{"formula": "trirutile MgSb2O6", "xc": "DFT (PBE)", "unit cell volume [Å³]": 210.2, "number of formula units Z": 2}
{"formula": "trigonal Sn5Ge3Si4", "sg": "P3m1", "xc": "DFT (PBEsol)", "unit cell volume [Å³]": 316.9, "number of atoms in the cell": 12, "volume per atom [Å³]": 26.41}
{"formula": "hexagonal Hf4VN3", "sg": "P63/mmc", "xc": "DFT (PBEsol)", "unit cell volume (Z = 2) [Å³]": 210.7, "volume per atom [Å³]": 13.17}
{"formula": "hexagonal CePdSb", "sg": "P63/mmc", "xc": "PET-OMat-S (machine-learned potential)", "unit cell volume [Å³]": 148.0, "number of formula units Z": 2, "volume per atom [Å³]": 24.66}
{"formula": "NbMoSe4", "sg": "Cm", "xc": "rev-vdW-DF2", "unit cell volume [Å³]": 258.5, "number of atoms in the cell": 12}
{"formula": "monoclinic In2Al4NP5", "sg": "Cm", "xc": "DFT (r2SCAN)", "unit cell volume [Å³]": 484.0, "number of formula units Z": 2, "volume per atom [Å³]": 20.17}
{"formula": "orthorhombic YIrC2", "sg": "Amm2", "xc": "PET-MAD-S 1.6 (machine-learned potential)", "unit cell volume (8 atoms) [Å³]": 107.5}
{"formula": "monoclinic Rb3Ti8O8N4", "sg": "P21/m", "xc": "DFT (r2SCAN)", "unit cell volume [Å³]": 563.5, "number of formula units Z": 2}
{"formula": "orthorhombic Mn5TeCl9", "sg": "P21212", "xc": "r2SCAN+rVV10", "unit cell volume (Z = 4) [Å³]": 1344}
{"formula": "orthorhombic AuIn4", "sg": "Ccce", "xc": "DFT (LDA)", "unit cell volume (20 atoms) [Å³]": 472.0}
{"formula": "hexagonal CdS", "sg": "P63mc", "xc": "DFT (PBEsol)", "unit cell volume [Å³]": 396.9, "number of formula units Z": 8}
{"formula": "ZnAl2SiO6", "sg": "P-3m1", "xc": "PBE+D3(BJ)", "unit cell volume [Å³]": 103.0, "number of formula units Z": 1, "volume per atom [Å³]": 10.30}
{"formula": "hexagonal Hf2Zr2CN3", "sg": "P-6m2", "xc": "PET-OMat-S (machine-learned potential)", "unit cell volume (8 atoms) [Å³]": 101.8, "volume per atom [Å³]": 12.72}
{"formula": "triclinic Sr2CaGa2P4", "sg": "P1", "xc": "hybrid DFT (HSE06)", "unit cell volume (Z = 2) [Å³]": 433.2}
{"formula": "tetragonal HfNbN2", "sg": "P4/mmm", "xc": "DFT (PBEsol)", "unit cell volume [Å³]": 43.63, "number of formula units Z": 1, "volume per atom [Å³]": 10.91}
{"formula": "Au2WSe4", "sg": "I-42m", "xc": "HSE06+D3", "unit cell volume (14 atoms) [Å³]": 341.2}
{"formula": "NbRu2Al", "sg": "Fm-3m", "xc": "DFT (r2SCAN)", "unit cell volume [Å³]": 233.4, "number of atoms in the cell": 16}
{"formula": "rhombohedral Hf2Al4C5", "sg": "R-3m", "xc": "DFT (r2SCAN)", "unit cell volume (hexagonal axes) [Å³]": 388.7, "number of atoms in the cell": 33, "volume per atom [Å³]": 11.78}
{"formula": "face-centered cubic Mg", "xc": "DFT (r2SCAN)", "unit cell volume [Å³]": 90.09, "number of atoms in the cell": 4}
{"formula": "orthorhombic CdNp2F11", "sg": "Ibam", "xc": "r2SCAN+U", "unit cell volume [Å³]": 923.4, "number of formula units Z": 4}
{"formula": "cubic CoPtP", "sg": "F-43m", "xc": "DFT (r2SCAN)", "unit cell volume [Å³]": 161.8, "number of formula units Z": 4}
{"formula": "monoclinic ZrO2", "xc": "SevenNet-l3i5 (machine-learned potential)", "unit cell volume (12 atoms) [Å³]": 146.8}
{"formula": "CsMoF4", "sg": "P21/c", "xc": "r2SCAN+U", "unit cell volume (Z = 2) [Å³]": 217.9, "volume per atom [Å³]": 18.16}
{"formula": "HgS", "sg": "P3m1", "xc": "PET-MAD-S 1.6 (machine-learned potential)", "unit cell volume [Å³]": 1046, "number of formula units Z": 20}